DFT results

| crystal | symmetry | system | lab value | functional | remark | result |
|---|---|---|---|---|---|---|
| rock-salt NaF | - | - | heat capacity 46.85 J/(mol K) (298 K) | r2SCAN | - | constant-volume heat capacity at 50 K 5.4 J/(mol K); constant-volume heat capacity at 100 K 22.0 J/(mol K); constant-volume heat capacity at 200 K 39.4 J/(mol K); constant-volume heat capacity at 298 K 44.6 J/(mol K); constant-volume heat capacity at 600 K 48.6 J/(mol K); constant-volume heat capacity at 1000 K 49.4 J/(mol K) |
| LaFe2Si | R3m | (11-20) surface, 3.9 Å film | - | PBEsol+DMFT | - | Sommerfeld coefficient γ 70.00 mJ/(mol K²) |
| HfV3C2N2 | P3m1 | - | - | PBEsol+DMFT | - | Sommerfeld coefficient γ 22.344 mJ/(mol K²) |
| RhCo<sub>3</sub>N (rhodium cobalt nitride) | Pm-3m, #221 | - | - | PBEsol+DMFT | - | Sommerfeld coefficient γ 59.10 mJ/(mol K²) |
| Mo<sub>2</sub>Ga<sub>2</sub>Al<sub>7</sub> intermetallic | C2/m, #12 | - | - | r2SCAN | - | E_above_hull 91 meV per atom; energy of cohesion 4.00 eV/atom; density of states at the Fermi level 0.26 per eV per atom; γ<sub>bare</sub> 6.7 mJ/(mol K²); crystallographic density D<sub>x</sub> 4.92 g/cm3 |
| ZrPd6Al | P4/mmm | - | - | r2SCAN | - | E_above_hull 0.0 meV per atom; energy of cohesion 4.99 eV/atom; density of states at the Fermi level 0.28 per eV per atom; γ<sub>bare</sub> 5.28 mJ/(mol K²); crystallographic density D<sub>x</sub> 10.3 g/cm3 |
| Ta4Ni2C | Fd-3m | - | - | r2SCAN | - | phonon contribution to the entropy (T = 50 K) 18.9 J/(mol K); phonon contribution to the entropy (T = 100 K) 69.3 J/(mol K); phonon contribution to the entropy (T = 200 K) 153.3 J/(mol K); phonon contribution to the entropy (T = 298 K) 211.4 J/(mol K); phonon contribution to the entropy (T = 600 K) 324.8 J/(mol K); phonon contribution to the entropy (T = 1000 K) 411.6 J/(mol K) |
| CaLaMg4 | Imm2 | - | - | r2SCAN | - | E_above_hull 97 meV per atom; energy of cohesion 2.19 eV/atom; density of states at the Fermi level 0.98 per eV per atom; γ<sub>bare</sub> 13.86 mJ/(mol K²); crystallographic density D<sub>x</sub> 2.56 g/cm3 |
| Mg<sub>3</sub>Zn<sub>13</sub> intermetallic | Amm2, #38 | - | - | r2SCAN | - | E_above_hull 113 meV per atom; energy of cohesion 1.50 eV/atom; density of states at the Fermi level 0.30 per eV per atom; γ<sub>bare</sub> 11.2 mJ/(mol K²); crystallographic density D<sub>x</sub> 6.21 g/cm3 |
| CaZnCo<sub>2</sub>F<sub>8</sub> (calcium zinc cobalt fluoride) | Cmmm, #65 | - | - | r2SCAN+U | - | phonon contribution to the entropy (T = 50 K) 23 J/(mol K); phonon contribution to the entropy (T = 100 K) 83 J/(mol K); phonon contribution to the entropy (T = 200 K) 205 J/(mol K); phonon contribution to the entropy (T = 298 K) 302 J/(mol K); phonon contribution to the entropy (T = 600 K) 496 J/(mol K); phonon contribution to the entropy (T = 1000 K) 644 J/(mol K) |
| LaPdAu<sub>11</sub> intermetallic | C2/m, #12 | - | - | r2SCAN | - | E_above_hull 12 meV per atom; energy of cohesion 3.79 eV/atom; density of states at the Fermi level 0.27 per eV per atom; γ<sub>bare</sub> 8.3 mJ/(mol K²); crystallographic density D<sub>x</sub> 16.12 g/cm3; formation energy per atom including spin-orbit coupling -0.279 eV/atom |
| Sc<sub>4</sub>GaTe (scandium gallium telluride) | Pnma, #62 | - | - | r2SCAN | - | E_above_hull 16 meV per atom; energy of cohesion 4.27 eV/atom; density of states at the Fermi level 0.62 per eV per atom; γ<sub>bare</sub> 8.70 mJ/(mol K²); crystallographic density D<sub>x</sub> 4.68 g/cm3; formation energy per atom including spin-orbit coupling -0.731 eV/atom |
| Sc<sub>2</sub>Ni<sub>2</sub>Sn intermetallic | Immm, #71 | - | - | r2SCAN | - | E_above_hull 34 meV per atom; energy of cohesion 4.70 eV/atom; density of states at the Fermi level 0.62 per eV per atom; γ<sub>bare</sub> 7.25 mJ/(mol K²); crystallographic density D<sub>x</sub> 6.33 g/cm3; formation energy per atom including spin-orbit coupling -0.574 eV/atom |
| NiRhZn<sub>3</sub> intermetallic | Cmcm, #63 | - | - | r2SCAN | - | E_above_hull 50 meV per atom; energy of cohesion 3.21 eV/atom; density of states at the Fermi level 0.29 per eV per atom; γ<sub>bare</sub> 3.40 mJ/(mol K²); crystallographic density D<sub>x</sub> 9.29 g/cm3 |
| CaGeSe<sub>2</sub> | Pmn2<sub>1</sub>, #31 | - | - | r2SCAN+rVV10 | - | phonon contribution to the entropy (T = 50 K) 21.2 J/(mol K); phonon contribution to the entropy (T = 100 K) 60.8 J/(mol K); phonon contribution to the entropy (T = 200 K) 118.8 J/(mol K); phonon contribution to the entropy (T = 298 K) 156.4 J/(mol K); phonon contribution to the entropy (T = 600 K) 224.8 J/(mol K); phonon contribution to the entropy (T = 1000 K) 275.2 J/(mol K) |
| V<sub>8</sub>Co intermetallic | R-3, #148 | double counting: fixed, bands: pbesol, kelvin: 600 | - | PBEsol+DMFT at 600 K with a fixed double counting | - | share of the density of states projected onto magnetic ions at the poorer gap edge in dynamical mean-field theory (0 if there is no gap or a wide band sets it) 0.00 %; electronic heat capacity coefficient by DMFT 30.78 mJ/(mol K²) |
| Ti<sub>6</sub>MnAl<sub>3</sub> intermetallic | P2<sub>1</sub>/m, #11 | - | - | r2SCAN | - | E_above_hull 62 meV per atom; energy of cohesion 4.50 eV/atom; density of states at the Fermi level 0.68 per eV per atom; γ<sub>bare</sub> 16.0 mJ/(mol K²); crystallographic density D<sub>x</sub> 4.31 g/cm3 |
| Y<sub>4</sub>Fe<sub>4</sub>In intermetallic | C2/m, #12 | - | - | r2SCAN | - | E_above_hull 205 meV per atom; energy of cohesion 4.16 eV/atom; density of states at the Fermi level 0.75 per eV per atom; γ<sub>bare</sub> 15.84 mJ/(mol K²); crystallographic density D<sub>x</sub> 5.91 g/cm3 |
| HoIr<sub>2</sub>Si<sub>2</sub> (holmium iridium silicide) | P4/nmm, #129 | - | - | r2SCAN | 4f levels left out | E_above_hull 29 meV per atom; density of states at the Fermi level 0.43 per eV per atom; γ<sub>bare</sub> 5.00 mJ/(mol K²); crystallographic density D<sub>x</sub> 12.24 g/cm3; formation energy per atom including spin-orbit coupling -1.145 eV/atom |
| La<sub>5</sub>CoSn intermetallic | P4/mmm, #123 | -3.6% biaxial strain in the (001) plane | - | PBEsol+DMFT | - | Sommerfeld coefficient γ 19.537 mJ/(mol K²) |
| Sc<sub>5</sub>Pt<sub>2</sub>Au intermetallic | Pbam, #55 | - | - | r2SCAN | - | E_above_hull 97 meV per atom; energy of cohesion 5.27 eV/atom; density of states at the Fermi level 0.98 per eV per atom; γ<sub>bare</sub> 18.48 mJ/(mol K²); crystallographic density D<sub>x</sub> 8.36 g/cm3; formation energy per atom including spin-orbit coupling -0.915 eV/atom |
| La<sub>2</sub>ScSi<sub>2</sub> (lanthanum scandium silicide) | P4/mbm, #127 | - | - | r2SCAN | - | E_above_hull 15 meV per atom; energy of cohesion 4.99 eV/atom; density of states at the Fermi level 0.59 per eV per atom; γ<sub>bare</sub> 7.00 mJ/(mol K²); crystallographic density D<sub>x</sub> 4.92 g/cm3 |
| amorphous Se<sub>88</sub>Si<sub>12</sub> | - | - | - | r2SCAN+rVV10 | a learned potential made the glass | phonon contribution to the entropy at room temperature 4.97 k_B per atom; zero point energy E<sub>ZP</sub> 29.7 meV per atom |
| Nb<sub>4</sub>V<sub>2</sub>Si<sub>5</sub> (niobium vanadium silicide) | Ibam, #72 | - | - | r2SCAN+DMFT at 600 K with a fixed double counting | - | share of the density of states projected onto magnetic ions at the poorer gap edge in dynamical mean-field theory (0 if there is no gap or a wide band sets it) 0.00 %; electronic heat capacity coefficient by DMFT 16.8 mJ/(mol K²) |